DFT results

| formula | functional | result |
|---|---|---|
| Al0.6875Ga0.3125As0.5625Sb0.4375/In0.0625Al0.9375As, (001) orientation, at the in-plane lattice constant of InP | HSE06 + spin-orbit coupling | VBO (Al0.6875Ga0.3125As0.5625Sb0.4375 − In0.0625Al0.9375As) 0.448 eV; computed band gap Eg of Al0.6875Ga0.3125As0.5625Sb0.4375 1.526 eV; computed band gap Eg of In0.0625Al0.9375As 1.660 eV |
| La0.5Bi0.5Lu0.5Y0.5O3/BaZrO3, (001) orientation, at the in-plane lattice constant of BaZrO3 | a dielectric-dependent hybrid + spin-orbit coupling | VBO (La0.5Bi0.5Lu0.5Y0.5O3 − BaZrO3) 0.906 eV; computed band gap Eg of La0.5Bi0.5Lu0.5Y0.5O3 4.050 eV; computed band gap Eg of BaZrO3 5.163 eV |